Compound	Symmetry	Method	Remark	Result
Ca3YLu2Rh6	Cmmm, #65	r2SCAN+D3(BJ)-ATM	-	conventional cell volume (24 atoms) 458.9 Å³; volume per atom 19.12 Å³
Fe7Co	Cmmm, #65	PBEsol	-	conventional cell volume (16 atoms) 175.1 Å³
CoVSi2	P21, #4	MACE-MPA-0 (machine-learned potential)	-	conventional cell volume (8 atoms) 96.00 Å³
TaRu5Si4	P4/mmm, #123	PBEsol	-	conventional cell volume 129.1 Å³; number of atoms in the cell 10
BaCd2As2	C2/m	PBE	-	conventional cell volume (10 atoms) 282.5 Å³
Ba2Ti2SnO8	C2/m	PBEsol	-	conventional cell volume 387.3 Å³; number of atoms in the cell 26; volume per atom 14.90 Å³
MgBiO3	R-3	HSE06	-	conventional cell volume (hexagonal axes, 30 atoms) 399.6 Å³
Rb6Ta5V5O28	Pm	r2SCAN	-	conventional cell volume 620.4 Å³; number of atoms in the cell 44
Ag5F4I	I4/m, #87	PBEsol	-	conventional cell volume 333.8 Å³; number of atoms in the cell 20
HgZnSe2	Pmc21, #26	r2SCAN	-	conventional cell volume (8 atoms) 207.7 Å³; volume per atom 25.96 Å³
Ba3Mn2FeO9	P3m1	PBEsol	-	conventional cell volume 176.9 Å³; number of formula units Z 1
orthorhombic Ga2Se3	Imm2, #44	MACE-MPA-0 (machine-learned potential)	-	conventional cell volume 263.1 Å³; number of formula units Z 2
SrAgGaAl2	Imm2, #44	r2SCAN	-	conventional cell volume (Z = 2) 215.4 Å³
Sr2NiPdH6	Fm-3m, #225	r2SCAN	-	conventional cell volume 419.2 Å³; number of formula units Z 4
In5As11O24	C2	r2SCAN+rVV10	-	conventional cell volume (Z = 2) 1111 Å³
Zr7B3	R-3m	r2SCAN	-	conventional cell volume (hexagonal axes) 1059 Å³; number of formula units Z 6; volume per atom 17.65 Å³
Na2W2O7	Cmce, #64	r2SCAN	-	conventional cell volume 1263 Å³; number of atoms in the cell 88; volume per atom 14.35 Å³
RuP	Cmcm	mBEEF	-	conventional cell volume (Z = 4) 118.8 Å³
Ba2Ca2Au4As3P	Cm	GAM	-	conventional cell volume 626.8 Å³; number of formula units Z 2; volume per atom 26.12 Å³
CdHgZn2S4	P-42m	PET-MAD-S 1.6 (machine-learned potential)	-	conventional cell volume (8 atoms) 179.7 Å³
SrMg2Sb2O8	P-3, #147	AM05	-	conventional cell volume 229.6 Å³; number of atoms in the cell 13
WMoNi2	Pm	r2SCAN	-	conventional cell volume (4 atoms) 51.88 Å³
PrAg2Si2	I4/mmm, #139	PBE	-	conventional cell volume (10 atoms) 194.5 Å³; volume per atom 19.45 Å³
Ta2Sn	Pnma	r2SCAN	-	conventional cell volume (12 atoms) 226.4 Å³
ScAlO3	P63/mmc	r2SCAN+rVV10	-	conventional cell volume 102.9 Å³; number of atoms in the cell 10; volume per atom 10.29 Å³
NdScO3	Pnma, #62	rev-vdW-DF2	-	conventional cell volume 259.2 Å³; number of formula units Z 4
Mg4ZnO5	R-3m	rigid-ion Morse (force field)	-	conventional cell volume (hexagonal axes, 30 atoms) 282.9 Å³
face-centered cubic Tl	-	r2SCAN	-	conventional cell volume (4 atoms) 119.2 Å³
L12 VIr3	-	PBEsol	-	conventional cell volume 54.72 Å³; number of formula units Z 1
Hf2Au	I4/mmm, #139	r2SCAN	-	conventional cell volume 121.8 Å³; number of formula units Z 2
zincblende SiGe	-	PET-MAD-S 1.6 (machine-learned potential)	-	conventional cell volume (8 atoms) 171.3 Å³
W3GaC2	P63/mmc, #194	SevenNet-0 (machine-learned potential)	doubtful: it relaxed to a cell whose proportions differ from the given one's by over 8%	conventional cell volume 151.6 Å³; number of atoms in the cell 12